Simulation summary

## Ca2SnO4(101) covered by PtO2(110)
r2SCAN+rVV10 with HSE06 band edges results
band offset VBM(PtO2) − VBM(Ca2SnO4): -0.09 eV
band offset CBM(PtO2) − CBM(Ca2SnO4): -2.45 eV

## P42/mnm MgF2(100) on F-43m ZrCoBi(110)
r2SCAN+rVV10 with HSE06 band edges results
band offset VBM(MgF2) − VBM(ZrCoBi): -6.66 eV
band offset CBM(MgF2) − CBM(ZrCoBi): 1.67 eV